According to PBEsol+DMFT, VCsS2 [C2/c, monoclinic] (cell parameters taken from CsVSe2) has an electronic heat capacity coefficient γ of 63.96 mJ/(mol K²). According to PBEsol+DMFT, Pd2Co3La [Cmmm, orthorhombic] (under uniaxial strain of -3% in the [010] direction, other dimensions fixed) has an electronic heat capacity coefficient γ of 129.42 mJ/(mol K²). At the PBEsol+DMFT level, In2Ru2YC [P4/mmm, tetragonal] shows an electronic heat capacity coefficient γ of 11.016 mJ/(mol K²). According to PBEsol+DMFT, Co8V3Ti [P-4m2, tetragonal] (cell parameters taken from TiV3Cr8) has an electronic heat capacity coefficient γ of 111.54 mJ/(mol K²).